DFT results

r2SCAN run on a-Ta₀.₆Mg₀.₄O₁.₉/GaN (remark: a learned potential made the glass) finished: insulator density = 6.147 g/cm³, insulator's optical permittivity = 3.558
PBEsol run on FrCsAu₆Se₄ [C2/m, No. 12] finished: formation energy = -0.39 eV per atom
r2SCAN run on BaAg₂Ga [P6₃/mmc, No. 194] finished: bulk modulus = 44 GPa
r2SCAN run on UGeSe [I4/mmm] finished: resistivity times mean free path along worst axis = 117 ×10⁻¹⁶ Ω m²
r2SCAN run on Ni5Rh2Pt2 [C2/m] finished: resistivity times mean free path along worst axis = 9.89 ×10⁻¹⁶ Ω m², spin polarisation of current = 35 %
r2SCAN run on YIn₂Al [P4/mmm, No. 123] finished: formation energy = -0.45 eV per atom
r2SCAN run on HfZrSi₂ [P2₁/m, No. 11] finished: volume = 17.3 Å³ per atom
HSE06 run on BaIn₆Ga₂ [P4/mmm, No. 123] finished: bulk modulus = 38 GPa